Computed values

MnO2 in Pbcn, start: r²SCAN; spin-polarised G0W0@r²SCAN (with PBE+U's spin-orbit coupling added); conduction band edge spin splitting (r2SCAN+G0W0 with SOC) 0.00 eV
CrVO3 in R32, start: r²SCAN; spin-polarised G0W0@r²SCAN (with PBEsol+U's spin-orbit coupling added); conduction band edge spin splitting (r2SCAN+G0W0 with SOC) 0.00 eV; energy of the lowest unoccupied d level above the conduction band minimum (G0W0 on r2SCAN, with SOC) 0.00 eV
LiNiO2 in P21/c, start: r²SCAN; spin-polarised G0W0@r²SCAN (with PBEsol+U's spin-orbit coupling added); conduction band edge spin splitting (r2SCAN+G0W0 with SOC) 0.00 eV; energy of the lowest unoccupied d level above the conduction band minimum (G0W0 on r2SCAN, with SOC) 0.00 eV